Sr2LaTaO6 (R-3) was studied in BLYP, where its cell volume (hexagonal axes, Z = 3) equals 481.4 Å³.
Within EAM (force field), TaW (#146) is found to have a conventional cell volume (hexagonal axes) of 417.3 Å³, a number of formula units Z of 12 and a volume per atom of 17.39 Å³.